Simulation summary

| formula | space group | functional | result |
|---|---|---|---|
| KCuHg2Br6 | P1, No. 1 | r2SCAN+rVV10 | absolute value of the nuclear quadrupole coupling constant of copper 12.6 MHz; highest pure quadrupole resonance frequency of copper 7.12 MHz |
| Li3MnAsO6 | C2, No. 5 | r2SCAN+U | absolute value of the nuclear quadrupole coupling constant of arsenic 17.9 MHz; highest pure quadrupole resonance frequency of arsenic 8.97 MHz |
| Mg3HfPd4 | I4/mmm, No. 139 | r2SCAN | absolute value of the nuclear quadrupole coupling constant of palladium 56.7 MHz; highest pure quadrupole resonance frequency of palladium 16.6 MHz |
| C20H8F12N2O8Ru2 | P-1, No. 2 | r2SCAN+rVV10 | absolute value of the nuclear quadrupole coupling constant of ruthenium 78.3 MHz; highest pure quadrupole resonance frequency of ruthenium 23.3 MHz |
| NaLuZn2F8 | I422, No. 97 | r2SCAN | absolute value of the nuclear quadrupole coupling constant of lutetium 296 MHz; highest pure quadrupole resonance frequency of lutetium 63.4 MHz; zinc electric field gradient (V_zz) 13.6 ×10²¹ V/m²; EFG asymmetry parameter η at the Zn site 0.11; absolute value of the nuclear quadrupole coupling constant of zinc 40.1 MHz; highest pure quadrupole resonance frequency of zinc 12.0 MHz |
| LaNi2Ga5 | Immm, No. 71 | r2SCAN | absolute value of the nuclear quadrupole coupling constant of nickel 3.14 MHz; highest pure quadrupole resonance frequency of nickel 1.63 MHz |
| Cu(IO3)2·2H2O | P21/c, No. 14 | r2SCAN+rVV10 | absolute value of the nuclear quadrupole coupling constant of iodine 916 MHz; highest pure quadrupole resonance frequency of iodine 274 MHz |
| V2NiPd9 | P4/mmm, No. 123 | r2SCAN | absolute value of the nuclear quadrupole coupling constant of nickel 15.7 MHz; highest pure quadrupole resonance frequency of nickel 7.84 MHz |
| CsScSn2F8 | P-1, No. 2 | r2SCAN | absolute value of the nuclear quadrupole coupling constant of scandium 8.79 MHz; highest pure quadrupole resonance frequency of scandium 1.73 MHz; tin electric field gradient (V_zz) -25.2 ×10²¹ V/m²; EFG asymmetry parameter η at the Sn site 0.23 |
| CaGa2MoO6 | C2/c, No. 15 | r2SCAN+U | absolute value of the nuclear quadrupole coupling constant of gallium 18.9 MHz; highest pure quadrupole resonance frequency of gallium 10.4 MHz; molybdenum electric field gradient (V_zz) 16.0 ×10²¹ V/m²; EFG asymmetry parameter η at the Mo site 0.11; absolute value of the nuclear quadrupole coupling constant of molybdenum 8.51 MHz; highest pure quadrupole resonance frequency of molybdenum 2.55 MHz |
| Ti8CrGe2 | Immm | r2SCAN | absolute value of the nuclear quadrupole coupling constant of germanium 14.5 MHz; highest pure quadrupole resonance frequency of germanium 2.24 MHz |
| La2Rh3CuSi4 | P-4m2, No. 115 | r2SCAN | absolute value of the nuclear quadrupole coupling constant of copper 9.76 MHz; highest pure quadrupole resonance frequency of copper 4.88 MHz |